Simulation summary

Ca2NiOsO6 in P21/c by r2SCAN meta-GGA => cell volume (20 atoms) 225.0 Å³